First-principles data

Compound, Space group, System, Functional, Result
triclinic Pb3P4O13, #2, -, r2SCAN, computed band-gap energy 4.60 eV
2H graphite (C), -, under +1.5% shear between [1-100] and [11-20], rev-vdW-DF2, average distance from each atom to its closest neighbor 1.417 Å; shortest center-to-vertex distance in the C coordination polyhedron 1.417 Å; maximum first-shell bond length around carbon 1.430 Å